Computed values

- CoSc2VN4 (space group P-1): r2SCAN magnetic moment per atom 0.00 Bohr magnetons per atom
- Li2CaPaSe4 (space group I-4m2): r2SCAN shifted to the HSE06 gap calculated absorption onset energy minus bandgap 0.28 eV, direct absorption onset at α = 10 μm⁻¹ 3.91 eV, 589 nm absorption coefficient due to k-conserving transitions 0.19 per μm, ideal solar cell efficiency for a 0.5 μm thick absorber with direct absorption only 11.1 %
- Fd-3m La2Hf2O7(110) on Cc Cu2GeSe3(010): r2SCAN+rVV10 work of separation W_sep 0.840 J m⁻², shortest film–substrate distance 1.79 Å, interfacial dipole -1.08 eV
- LaInGaSn (space group Pmmm): r2SCAN avg. Bader charge (La) 1.28 e, avg. Bader charge (In) -0.22 e, avg. Bader charge (Ga) -0.45 e, avg. Bader charge (Sn) -0.60 e
- amorphous In41Sn23Ga19W17 oxide: r2SCAN+rVV10 (remark: a learned potential made the glass) density d 6.61 g/cm3
- CrAu2 (space group Pnma): HSE06 (remark: not the ground state) volume per atom 17.4 A^3/atom
- LaIrAs2, slab model of the (11-20) surface, about 10 Å thick (on the ordered crystal's own axes), with Y for the outermost La: HSE06 calculated band-gap energy 0.00 eV
- orthorhombic Ba2SiO4, carbon-on-oxygen substitution, site 4c at 0.49 0.25 0.58: HSE06 no-phonon line energy for electron trapping by the defect in charge state +1 3.54 eV, classical barrier for nonradiative electron capture in the +1 charge state 0.00 eV
- Ta8B11(0 0 1) surface (space group Imm2): r2SCAN surface energy σ 3.94 J m⁻²
- amorphous Ga89Sn11 oxide: r2SCAN with HSE06's shift (remark: a learned potential made the glass) n(633 nm) 1.919
- TiSnO4 (space group Pnc2), gap: HSE06, wavelength: 589, thickness: 500: r2SCAN with independent particles and HSE06's gap, at long wavelengths n(0) (IPA) 2.14, static birefringence Δn (IPA) 0.091
- ScAlPAs (space group R3m), +0.5% biaxial strain in the (11-20) plane: r2SCAN+D3(BJ)-ATM strain energy per atom 0.457 meV per atom, average in-plane stress (σxx + σyy)/2 (tensile > 0) 0.609 GPa
- La3Zr (space group I4/mmm): r2SCAN reflectance (λ = 450 nm) 71 %, reflectance (λ = 550 nm) 70 %, reflectance (λ = 633 nm) 70 %, reflectance (λ = 650 nm) 70 %
- Ti8NiRh3 (space group P4/mmm): r2SCAN Ti-3d N(EF) per eV per Ti atom 0.47, Ni-3d N(EF) per eV per Ni atom 0.44, Rh-4d N(EF) per eV per Rh atom 0.18
- La2NiRuB2N2 (space group P-4m2): r2SCAN principal EFG component Vzz at the B site -1.23 ×10²¹ V/m², electric field gradient asymmetry η at the boron nucleus 0.54, magnitude of the B quadrupole coupling constant 1.20 MHz, highest ν_NQR(B) 0.631 MHz, principal EFG component Vzz at the N site 0.43 ×10²¹ V/m², electric field gradient asymmetry η at the nitrogen nucleus 0.63
- AuSn5As4 (space group I4/mmm), (112) surface: r2SCAN surface energy σ 0.43 J m⁻²